First-principles data

We ran r2SCAN on B4GeO7 (space group #31) (remark: signs depend on the cell's orientation) and found that its r42^el is 0.54 pm/V, its r33^el is -0.36 pm/V, its r51^el is 0.41 pm/V, its r13^el is 0.39 pm/V and its r23^el is 0.52 pm/V. We ran r2SCAN on Ca4O(PO4)2 (TTCP) (space group #4) (remark: signs depend on the cell's orientation) and found that its r41^el is 0.04 pm/V, its r22^el is -0.02 pm/V, its r43^el is 0.01 pm/V, its r61^el is 0.04 pm/V, its r12^el is 0.04 pm/V and its r63^el is 0.04 pm/V. We ran r2SCAN on KSn4(PO4)3 (space group R3c) (remark: signs depend on the cell's orientation) and found that its r13^el is 0.47 pm/V, its r51^el is 0.48 pm/V, its r33^el is -0.10 pm/V and its r22^el is 0.01 pm/V.